DFT results

At the r²SCAN+rVV10 level, La4OsPtBr2 [P2/m, #10] shows an energy above hull of 0.0 meV/atom, a cohesive energy of 5.57 eV/atom, a states at Fermi level of 0.32 per eV per atom, an unenhanced Sommerfeld coefficient of 5.92 mJ/(mol K²), a density of 7.70 g/cm³ and a formation energy with spin-orbit coupling of -1.230 eV/atom.
At the r2SCAN level, Ca5Mg4 [C2/m] shows an energy above hull of 47 meV/atom, a cohesive energy of 1.96 eV/atom, a states at Fermi level of 0.88 per eV per atom, an unenhanced Sommerfeld coefficient of 18.72 mJ/(mol K²) and a density of 1.67 g/cm³.